[r2SCAN with spin-orbit coupling] orthorhombic barium bromide (Pnma, #62), on the r2SCAN+rVV10 structure: calculated Eg (direct) = 4.56 eV
[r2SCAN+rVV10] RhGaF6 (C2/m, #12): density-of-states mass md* for holes = 10 m_e, valence band effective density of states Nv at 300 K = 8e+20 cm^-3, ΔE(VB1–VB2) = 0.14 eV
[r2SCAN meta-GGA] Bi3O2F5 (Pnma, #62): energy above the ground-state hull = 16 meV/atom, atomisation energy per atom = 3.91 eV atom⁻¹, mass per unit volume = 8.52 g/cc, heat of formation with spin-orbit effects included = -2.053 eV atom⁻¹
[DFT (PBEsol)] Si3C2Ge (C222, #21): a-axis length = 4.723 Å, unit-cell parameter b = 14.16 Å, unit cell dimension c = 4.780 Å
[r2SCAN+U] FeMnLaSrO6 (Pmma, #51): enthalpy of formation = -2.70 eV atom⁻¹
[vdW-DF] ZnIn2SiO6 (R-3): calculated energy gap = 2.03 eV
[r2SCAN meta-GGA] Ba3Ag3In (Cmcm): interband ε2 at 3 eV = 4.4, interband ε2 at 5 eV = 4.0
[HSE06 with spin–orbit coupling] HgAgSbSe2 (P21/m, #11), free holes: thermopower at 300 K for a doping level of 1e+18 cm⁻³ = 357 μV K⁻¹, thermopower at 300 K for a doping level of 1e+19 cm⁻³ = 172 μV K⁻¹, thermopower at 300 K for a doping level of 1e+20 cm⁻³ = 50 μV K⁻¹
[r2SCAN+D3(BJ)] C2H6Zn (P21/c, #14), at 8 GPa: lowest zone-centre optic mode frequency (negative when imaginary) = 76.31 cm⁻¹
[r2SCAN meta-GGA] wurtzite gallium nitride, indium-nitrogen pair (In_Ga–N_i): (+1/+2) CTL above the VBM = -0.07 eV, (0/+1) CTL above the VBM = 1.43 eV
[r2SCAN meta-GGA] InCo3Sc4 (P4/mmm, #123): average Bader volume of Sc = 11.4 Å^3, average Bader volume of Co = 21.4 Å^3, average Bader volume of In = 28.9 Å^3
[r2SCAN+U] CrCoMg30O32 (P4/mmm, #123): n(Co 3d) per atom summed over filled states = 7.9, centroid of the occupied Co 3d PDOS (E_VBM = 0) = -0.73 eV, n(Cr 3d) per atom summed over filled states = 4.1, centroid of the occupied Cr 3d PDOS (E_VBM = 0) = -4.86 eV, n(O 2p) per atom summed over filled states = 5.5, centroid of the occupied O 2p PDOS (E_VBM = 0) = -5.34 eV
[r2SCAN+rVV10] MnAl (001) [P4/mmm]/TiPtSn (100) [F-43m]: shortest interfacial contact distance = 2.49 Å, interface dipole potential step ΔV = 0.04 eV
[r2SCAN+U shifted to the HSE06 gap] V2CoRaNa2O8 (P-3, #147): n∞ = 1.98, optical dielectric constant = 3.93, refractive index at 589 nm = 2.04, long-wavelength refractive-index anisotropy = 0.028, double refraction for 589 nm light = 0.027, V-number = 24
[r2SCAN meta-GGA] Zn4B6O12Te (I-43m, #217): square of the largest thickness-shear coupling factor k = 0.0 %, maximum e31,f = 0.04 C/m², energy-harvesting figure of merit FOM_max = 0.02 GPa
[DFT-LDA] C26H18Se2 (P-1, #2), at 4 GPa (remark: doubtful): electron effective mass = 4.94 m_e
[r2SCAN with HSE06 band edges] Ag5LaBa2S6 (C2/m, #12), sulfur vacancy, site 4i at 0.41 0 0.26, in the growth that favours it most (remark: further charges may be stable; From another starting structure this defect rearranged the whole cell, so a lower form exists, its energies are upper limits, and its levels may be wrong): formation energy at the VBM for charge state +2 = 0.63 eV, formation energy at the VBM for charge state +1 = 1.64 eV, formation energy at the VBM for charge state 0 = 2.06 eV
[r2SCAN meta-GGA] Nb3CaO8(010) surface (Cm, #8), terminated by Nb3CaO8 over Nb3CaO8: half the trace of the surface stress tensor (tensile positive) = 1.9 N/m
[r2SCAN with spin–orbit coupling] In2S3 (Imm2), holes: thermopower at 900 K for a doping level of 1e+18 cm⁻³ = 708 μV K⁻¹, thermopower at 900 K for a doping level of 1e+19 cm⁻³ = 518 μV K⁻¹, thermopower at 900 K for a doping level of 1e+20 cm⁻³ = 321 μV K⁻¹, thermopower at 900 K for a doping level of 1e+21 cm⁻³ = 130 μV K⁻¹
[r2SCAN with HSE06's shift] amorphous Si0.269B0.731:H (22 at.% H, 2.141 g/cc) (remark: a learned potential made the glass; this method failed a lab check: refractive index): refractive index at 633 nm = 3.466
[r2SCAN meta-GGA] InNi2La2 (Cmmm, #65): ρλ product along the least favorable axis = 29.5 ×10⁻¹⁶ Ω m²
[r2SCAN+rVV10 with HSE06 band edges] GeS (100) [Pnma] on top of MgV2O6 (10-1) [C2/m]: valence band offset of the film with respect to the substrate = 3.10 eV, conduction band offset of the film with respect to the substrate = 0.80 eV
[r2SCAN meta-GGA] Nd2Ru2O7 (neodymium ruthenate) (Fd-3m, #227): elastic constant C11 = 308 GPa, elastic constant C12 = 147 GPa, elastic constant C44 = 90.0 GPa
[r2SCAN meta-GGA] Pd14YSb (P4/mmm, #123): 450 nm reflectance = 53 %, 550 nm reflectance = 59 %, 633 nm reflectance = 63 %, 650 nm reflectance = 63 %